Within r²SCAN, the O 1s core level of YVO3 (space group Pnma) (reference: IrO2, in space group 136) is found to have an initial-state contribution to the binding energy shift of -0.91 eV.
The La 3d level in La₂Sn₂O₇ pyrochlore (reference: fcc lanthanum, in space group 225) was studied in r²SCAN, where its initial-state contribution to the binding energy shift equals -3.61 eV.
The V 2p level in triclinic ZnV₃O₇ (space group #2) (reference: vanadium, in space group 229) was studied in r²SCAN, where its initial-state contribution to the binding energy shift equals 1.87 eV.